Simulation summary

Q: What does r2SCAN give for Al₃Cu₂Ni₈Ta₂Zn₅ (space group P-6m2, #187)?
A: The volume of the unit cell is 254.8 Å³, the number of formula units Z is 1 and the volume per atom is 12.74 Å³.

Task: estimate the PBEsol result for bcc In.
Answer: volume of the unit cell 51.79 Å³ and number of atoms in the cell 2

Q: What does LDA give for NaCl-type AlAs?
A: The volume of the unit cell is 141.2 Å³, the number of atoms in the cell is 8 and the volume per atom is 17.65 Å³.

Task: estimate the r2SCAN result for CaN₂Si₂Sr₂ (space group P2₁/m, #11).
Answer: volume of the unit cell 291.2 Å³ and number of formula units Z 2

Q: What does PBE give for Hg₃Li (space group P6₃/mmc, #194)?
A: The volume of the unit cell (Z = 2) is 178.9 Å³ and the volume per atom is 22.36 Å³.

Task: estimate the r2SCAN result for CaIn₂Rh (space group Pnma, #62).
Answer: volume of the unit cell (32 atoms) 712.3 Å³ and volume per atom 22.26 Å³

Task: estimate the r2SCAN result for Mn4Fe2GeSi (space group P-4m2).
Answer: volume of the unit cell 99.04 Å³ and number of formula units Z 1

Q: What does PBE give for CdHgTe₃Zn (space group P3m1, #156)?
A: The volume of the unit cell is 208.0 Å³, the number of formula units Z is 1 and the volume per atom is 34.67 Å³.

Task: estimate the MACE-MPA-0 (machine-learned potential) result for Ag3NbO4 (space group C2/c).
Answer: volume of the unit cell (32 atoms) 535.0 Å³

Task: estimate the PBEsol result for LiAsF6 (space group R-3).
Answer: volume of the unit cell (hexagonal axes, 24 atoms) 286.9 Å³ and volume per atom 11.96 Å³

Q: What does WC give for C₄HfSi₂Ta (space group P3m1, #156)?
A: The volume of the unit cell is 101.2 Å³, the number of atoms in the cell is 8 and the volume per atom is 12.65 Å³.

Q: What does PET-MAD-S 1.6 (machine-learned potential) give for HfMgZn₄ (space group Pmma, #51)?
A: The volume of the unit cell (Z = 2) is 192.6 Å³.

Task: estimate the r2SCAN result for Fe₉Se₁₀ (space group P-1, #2).
Answer: volume of the unit cell 415.0 Å³ and number of formula units Z 1

Q: What does r2SCAN give for Bi₂BrO₄Y (space group P4/mmm, #123)?
A: The volume of the unit cell (8 atoms) is 139.3 Å³ and the volume per atom is 17.41 Å³.

Q: What does r2SCAN+D3(BJ) give for C₆H₉NO₄S (space group P2₁/c, #14)?
A: The volume of the unit cell (Z = 4) is 796.4 Å³.

Q: What does PBEsol give for GeNi₂SiSr₂ (space group P4mm, #99)?
A: The volume of the unit cell is 136.8 Å³, the number of formula units Z is 1 and the volume per atom is 22.80 Å³.

Task: estimate the r2SCAN result for CuGa₃Sb₂Se₂ (space group P-4m2, #115).
Answer: volume of the unit cell (Z = 1) 202.6 Å³

Task: estimate the PBE0 result for Cd2Re2O7 (space group Fd-3m).
Answer: volume of the unit cell (Z = 8) 1064 Å³

Q: What does SevenNet-l3i5 (machine-learned potential) give for Mg2CdZnS4 (space group R3m)?
A: The volume of the unit cell (hexagonal axes) is 554.4 Å³ and the number of formula units Z is 3.

Task: estimate the PET-OMAD-S (machine-learned potential) result for GePb₃Sc₄ (space group Cm, #8).
Answer: volume of the unit cell 368.8 Å³ and number of formula units Z 2

Q: What does r2SCAN+rVV10 give for AgSb4Te4F30 (space group I-4)?
A: The volume of the unit cell (78 atoms) is 1373 Å³.

Task: estimate the PBEsol result for Sr (space group Fm-3m, #225).
Answer: volume of the unit cell 207.5 Å³, number of atoms in the cell 4 and volume per atom 51.89 Å³

Q: What does r2SCAN give for Pt₃SnSr₂ (space group R-3m, #166)?
A: The volume of the unit cell (hexagonal axes, 18 atoms) is 385.5 Å³.

Q: What does r2SCAN give for Hg₃N₄W (space group I-42m, #121)?
A: The volume of the unit cell is 258.9 Å³ and the number of atoms in the cell is 16.

Q: What does PBEsol give for Al₆PSb₅ (space group Pmmm, #47)?
A: The volume of the unit cell is 247.5 Å³ and the number of formula units Z is 1.

Task: estimate the r2SCAN result for AlO₆TeY (space group P-31c, #163).
Answer: volume of the unit cell (Z = 2) 212.9 Å³ and volume per atom 11.83 Å³

Q: What does PET-OMat-S (machine-learned potential) give for DyCo2Ge2 (space group I4/mmm)?
A: The volume of the unit cell (Z = 2) is 158.4 Å³.

Task: estimate the PBEsol result for Li3PdGa (space group R3m).
Answer: volume of the unit cell (hexagonal axes) 214.8 Å³, number of formula units Z 3 and volume per atom 14.32 Å³

Task: estimate the PBEsol result for Li2BaTiO4 (space group I-42m).
Answer: volume of the unit cell (16 atoms) 208.3 Å³

Task: estimate the r2SCAN+rVV10 result for MnSe₂ (space group R-3m, #166).
Answer: volume of the unit cell (hexagonal axes, Z = 3) 193.5 Å³

Task: estimate the r2SCAN+rVV10 result for Pb2AcPaS6 (space group R3).
Answer: volume of the unit cell (hexagonal axes, Z = 3) 868.2 Å³

Task: estimate the r2SCAN+U result for triclinic LiO₅PV.
Answer: volume of the unit cell 338.9 Å³, number of atoms in the cell 32 and volume per atom 10.59 Å³